First-principles data

W(PO4)F(11-1) surface in No. 15 (outermost layer O, subsurface P, from the bulk band edges) was studied in DFT-HSE06, where its surface electron affinity equals 7.14 eV.
Within rev-vdW-DF2, C49 TiSi2 in Cmcm is found to have a density of states within about 0.4 eV of the Fermi level of 0.285 states/eV per atom.
NbPt2Al in No. 225 was studied in DFT-r2SCAN, where its density equals 13.26 g/cm³, its mean distance to the nearest neighbour equals 2.748 Å, its lattice constant a equals 6.345 Å and its mean distance from the Pt site to its 8 nearest neighbours equals 2.748 Å.
Na2Mg2AsSb in P4mm was studied in DFT-r2SCAN, where its volume equals 25.1 Å³ per atom.